Simulation summary

## BaBi<sub>2</sub>O<sub>4</sub> [C2/c]
r2SCAN+rVV10 results
total magnetic moment per formula unit: 0.00 μ_B

## Cs<sub>2</sub>FeVS<sub>4</sub> [Fddd]
r2SCAN+rVV10 results
total magnetic moment per formula unit: 0.00 μ_B

## GdFe<sub>2</sub>B<sub>2</sub> [I4/mmm]
PBEsol+SOC results
total magnetic moment per formula unit: 8.06 μ_B

## U2Os6B [Fm-3m]
r2SCAN meta-GGA results
total magnetic moment per formula unit: 0.00 μ_B

## CrAlO2Cl2 [Pmm2]
SCAN results
remark: other calculations of this phase find no net moment
total magnetic moment per formula unit: 3.0 μ_B

## Mg<sub>3</sub>PdZn<sub>3</sub>Al<sub>2</sub> [P-62m]
r2SCAN meta-GGA results
total magnetic moment per formula unit: 0.00 μ_B

## FeCoNi [Amm2]
DFT (PBEsol) results
remark: another spin order may be lower
total magnetic moment per formula unit: 4.75 μ_B

## Fe<sub>4</sub>CoB<sub>3</sub> [I4/mcm]
DFT (PBEsol) results
total magnetic moment per formula unit: 7.23 μ_B

## Cs<sub>3</sub>Pt<sub>2</sub>O<sub>4</sub> [Cmcm]
r2SCAN meta-GGA results
total magnetic moment per formula unit: 0.00 μ_B

## La15MgIn4 [P4/mmm]
r2SCAN meta-GGA results
total magnetic moment per formula unit: 2.23 μ_B

## MoVS<sub>4</sub> [P-6m2]
DFT-LDA results
total magnetic moment per formula unit: 0.00 μ_B

## CaMgIn4 [P4/mmm]
r2SCAN meta-GGA results
total magnetic moment per formula unit: 0.00 μ_B

## Li2RuSbO6 [Pnn2]
r2SCAN meta-GGA results
total magnetic moment per formula unit: 0.00 μ_B

## InFeB<sub>2</sub>O<sub>6</sub> [R-3]
DSH results
remark: not the ground state
total magnetic moment per formula unit: 5.0 μ_B

## Pb4S3F2 [R-3m]
r2SCAN+rVV10 results
total magnetic moment per formula unit: 0.00 μ_B

## La<sub>3</sub>Fe<sub>2</sub>Sn<sub>7</sub> [Cmmm]
r2SCAN meta-GGA results
remark: other calculations of this phase find no net moment
total magnetic moment per formula unit: 3.82 μ_B